With r²SCAN, we obtain for monoclinic GaPt<sub>2</sub>Mg<sub>8</sub> (C2/m) an interband contribution to ε<sub>2</sub> at 0.5 eV of 104, an interband contribution to ε<sub>2</sub> at 0.75 eV of 69, an interband contribution to ε<sub>2</sub> at 1 eV of 48, an interband contribution to ε<sub>2</sub> at 1.25 eV of 32, an interband contribution to ε<sub>2</sub> at 1.5 eV of 26 and an interband contribution to ε<sub>2</sub> at 2 eV of 19.

Calculations on orthorhombic AlFeCsF<sub>6</sub> (Pnma) with r²SCAN+U yield an energy above the convex hull of 0.0 meV atom⁻¹ and a mass density of 4.17 g/cc.

Calculations on Ba2Pt3Ga (Pmm2) with r²SCAN yield an elastic constant C<sub>44</sub> of 17.9 GPa, an elastic constant C<sub>55</sub> of 22.2 GPa and an elastic constant C<sub>66</sub> of 28.3 GPa.

With r²SCAN+rVV10, we obtain for rhombohedral InNi<sub>2</sub>Ba<sub>2</sub> (R-3m) an out-of-plane distance between a layer's outermost nuclei of 4.94 angstrom, a monolayer strain on release from the crystal of 0.7 %, a bulk interlayer spacing of 9.25 angstrom and a shortest interatomic distance between layers of 4.13 angstrom.